tetragonal BaY5Sb2Te4 [P4/mmm] by DFT-r2SCAN → total spin moment 0.00 μB/formula unit
monoclinic KZn(O2)Cl3 [P2_1/c] by r2SCAN+rVV10 → total spin moment 2.00 μB/formula unit
RbK4NaO3 [P4/nmm] by DFT-r2SCAN → total spin moment 0.00 μB/formula unit
LiCrGeO4 [Imma] by r2SCAN+U+rVV10 → total spin moment 0.00 μB/formula unit
monoclinic LiMnS2 [C2/m] by DFT-r2SCAN → total spin moment 0.00 μB/formula unit
Fe2CuAl3 [P4/mmm] by BEEF-vdW → total spin moment 0.00 μB/formula unit
monoclinic MgRhGa2 [P2_1/c] by DFT-r2SCAN → total spin moment 0.00 μB/formula unit
monoclinic Ni6Au3ZnCu2 [C2/m] by DFT-PBEsol (remark: another spin order may be lower) → total spin moment 2.05 μB/formula unit